| Crystal | Space group | Method | Remark | E_mix (ref. SrSnF6 and SrGeF6, both Fm-3m) [meV/atom] |
|---|---|---|---|---|
| orthorhombic Sr3Sn2GeF18 | Immm, no. 71 | DFT-LDA | doubtful: it includes the strain energy of another functional's geometry | 2.728 |